r2SCAN+rVV10 with HSE06 band edges gives a film of ZrS3 (001) (P21/m) on PbS (110) (Fm-3m) a valence-band offset (ZrS3 minus PbS) of -1.80 eV. r²SCAN predicts that monoclinic Fe2Pt5 [C2/c] has a worst-axis ρ_0λ of 19.3 ×10⁻¹⁶ Ω m² and a spin polarisation of the current of 59 %. r2SCAN+rVV10 gives Bi [C2/m] a G of 11.1 GPa, a modulus of elasticity of 30.4 GPa, a Poisson's ratio σ of 0.37, a ρ_calc of 10.5 g/cm^3, a B of 35.3 GPa and a universal anisotropy of 7.5. Experimentally, Bi (R-3m) has a shear modulus of 12 GPa, a Young's modulus of 31.7 GPa (298 K), a Poisson's ratio of 0.33 (293 K, isotropic solid) and a bulk modulus of 31 GPa (polycrystal). Experimentally, Bi (α, R-3m) has a density of 9.808 g/cm³. r2SCAN+U gives monoclinic Na2Mn2Fe(PO4)3 [C2] an average Na Bader charge of 0.90 e, an average Mn Bader charge of 1.61 e, an average Fe Bader charge of 2.01 e, an average P Bader charge of 3.87 e and an average O Bader charge of -1.55 e. diffusion Monte Carlo on cohesion (with LDA's fixed nodes, against r2SCAN) gives monoclinic Ba(SCN)2 [C2/c] a cohesive energy correction ΔE_coh from diffusion quantum Monte Carlo of -0.06 eV/atom. r2SCAN+rVV10 shifted to the HSE06 gap predicts that triclinic C30H24N4 [P-1] has a calculated E_onset − E_g of 0.01 eV, a photon energy at which the direct absorption coefficient reaches 10 μm⁻¹ of 2.85 eV, a direct absorption coefficient at 589 nm of 0.00 per μm and an ideal solar cell efficiency η (thickness L = 0.5 μm, direct absorption) of 6.5 %. r²SCAN predicts that monoclinic Ni2RhCu2 [C2/m] has a nickel 3d density of states at the Fermi energy per eV per nickel atom of 1.25, a rhodium 4d density of states at the Fermi energy per eV per rhodium atom of 1.30 and a copper 3d density of states at the Fermi energy per eV per copper atom of 0.27. r²SCAN gives orthorhombic Ba3B2N4 [P212121] a dominant Raman mode frequency of 1054 cm^-1, a % of total integrated Raman intensity in the dominant peak of 12, a differential Raman cross section per unit volume of the strongest line of 96 ×10⁻⁹ per cm per sr, a Raman scattering efficiency integrated over the whole spectrum of 830 ×10⁻⁹ per cm per sr and a mean ε_∞ of 4.20. r2SCAN+rVV10 gives monoclinic K2CaCl6 [C2/m] a magnitude of the Ca quadrupole coupling constant of 2.67 MHz and a Ca NQR frequency ν_NQR (highest line) of 0.540 MHz. GGA-PBEsol gives Cu substituting for Fe in FeB4O7 [Cmcm] (1 in 4) a substitution energy E_sub of 0.01 eV. r2SCAN+U predicts that RbCaPuBr6 [P-31c] has an average Rb Bader charge of 0.88 e, an average Ca Bader charge of 1.57 e, an average Pu Bader charge of 1.96 e and an average Br Bader charge of -0.74 e. r2SCAN+rVV10 gives triclinic AuGaTe3 [P-1] an elastic constant C44 of 27.3 GPa, an elastic constant C55 of 9.8 GPa, an elastic constant C66 of 12.6 GPa, an elastic constant C14 of 7.2 GPa, an elastic constant C15 of 7.8 GPa and an elastic constant C16 of 8.2 GPa.